With r²SCAN, we obtain for V6CrRh [Cmmm] an average volume per atom of 13.0 A^3/atom.

With r²SCAN, we obtain for the (110) surface of LaYO3 [Ibca] a γ_surf of 1.05 J/m^2.

Calculations on Ni3PdGa3Al [R3] with r²SCAN yield a zz component of the Ni electric-field-gradient tensor in its principal axis system of 0.47 ×10²¹ V/m², an asymmetry parameter η of the Ni EFG tensor of 0.95, a Ni quadrupolar coupling magnitude of 1.86 MHz, a highest-frequency Ni NQR line of 1.06 MHz, a zz component of the Pd electric-field-gradient tensor in its principal axis system of 1.89 ×10²¹ V/m² and an asymmetry parameter η of the Pd EFG tensor of 0.00.

Calculations on TaV2Mn3 [P4/mmm] with r²SCAN yield a zz component of the Ta electric-field-gradient tensor in its principal axis system of -1.39 ×10²¹ V/m², an asymmetry parameter η of the Ta EFG tensor of 0.00, a Ta quadrupolar coupling magnitude of 107 MHz, a highest-frequency Ta NQR line of 22.9 MHz, a zz component of the V electric-field-gradient tensor in its principal axis system of 0.60 ×10²¹ V/m² and an asymmetry parameter η of the V EFG tensor of 0.00.

With r²SCAN, we obtain for NiIr2Ge4 [C2/m] a density of states at the Fermi energy of 0.31 per eV per atom.

With r2SCANh, we obtain for Na2Nb4O11 [R3c] a total (electronic + ionic) dielectric constant of 83.5.

With r2SCAN with HSE06 band edges, we obtain for Ge_{Zr} in m-ZrO2 (remark: further charges may be stable) an emission linewidth at room temperature for hole capture by the -2 charge state of 0.63 eV.

Calculations on YRh3In2 [P-3m1] with r²SCAN yield an ε_1 at 633 nm of 2.3 and an imaginary part of the dielectric function at 633 nm of 16.

With r2SCAN+rVV10, we obtain for Hf substituting for Cu in CuBC4N4 [P-43m] (1 in 4) a substitutional energy of 0.76 eV.

With r²SCAN, we obtain for PtCu2Zn8 [Imm2] a 5d orbital population per Pt atom (occupied states) of 9.4, an E_F-referenced center of mass of the occupied Pt 5d partial DOS of -3.57 eV, a 3d orbital population per Cu atom (occupied states) of 9.8, an E_F-referenced center of mass of the occupied Cu 3d partial DOS of -3.35 eV, a 3d orbital population per Zn atom (occupied states) of 10 and an E_F-referenced center of mass of the occupied Zn 3d partial DOS of -7.73 eV.

Calculations on Fr2PdBi2 [Cmcm] with r2SCAN+rVV10 yield an average volume per atom of 41.6 A^3/atom.

With r2SCAN+rVV10, we obtain for the ZnTe(110)/AgAlSe2(101) interface a W_sep of 0.26 J/m^2, a minimum interfacial distance of 2.45 Å and a dipole-induced potential shift at the interface of -0.37 eV.

With GGA-PBEsol, we obtain for InAlGaNAs2 [P1] a DOS within ~0.4 eV of E_F of 0.091 states/eV per atom and a mixing energy relative to InAl2NAs2 and InGa2NAs2 in the Cm structure of 17.48 meV per atom.

With r²SCAN, we obtain for the (10-10) surface of MoIr3 [P63/mmc] (9.5 Å film) a DOS within ~0.2 eV of E_F of 0.609 states/eV per atom.

Calculations on a W0.75Mo0.25Te2/PtS2 van der Waals heterostructure with r2SCAN+rVV10 yield an E_b of 16.00 meV/Å², an interlayer distance d of 3.603 Å and an interface dipole (ID) of -0.165 eV.

Calculations on HfTi3C2N2 [R-3m] with PET-OMat-S (machine-learned potential) yield an elastic stiffness coefficient c44 of 172.6 GPa, a Poisson's ratio (Voigt–Reuss–Hill average) of 0.224, a polycrystalline longitudinal elastic wave velocity v_l of 8.028 km/s, a S-wave velocity of the polycrystalline material of 4.788 km/s and an elastic Debye temperature θ_D of 720.5 K.

With r²SCAN, we obtain for Al2SiCN2 [Cmc2_1] an average volume per atom of 10.4 A^3/atom.

With r2SCAN+rVV10, we obtain for Ba5P2O2 [Ima2] a calculated bandgap of 1.40 eV.

With r2SCAN+rVV10, we obtain for LaScSb2 [R-3m] a density of states at the Fermi level with spin-orbit coupling of 0.14 per eV per atom.

With r2SCAN+rVV10, we obtain for the (010) surface of CsCdZn3Ga3Al2Te3Se9 [P1] (remark: may be polar) a γ_surf of 0.72 J/m^2.

With r2SCAN+rVV10, we obtain for K2TlInCl4 [P2/m] a calculated lowest direct bandgap including spin-orbit interaction of 3.26 eV.

Calculations on Sc6Ni5Al [Cmmm] with r²SCAN yield an ε_1 at 633 nm of 1.6 and an imaginary part of the dielectric function at 633 nm of 8.7.

With EAM (force field), we obtain for TaPt6Ni2 [C2/m] a bulk modulus of 251 GPa.

Calculations on TiAl5 [P6_322] with r²SCAN yield a 3d orbital population per Ti atom (occupied states) of 3.1, an E_F-referenced center of mass of the occupied Ti 3d partial DOS of -1.32 eV, a 3p orbital population per Al atom (occupied states) of 2.1 and an E_F-referenced center of mass of the occupied Al 3p partial DOS of -3.92 eV.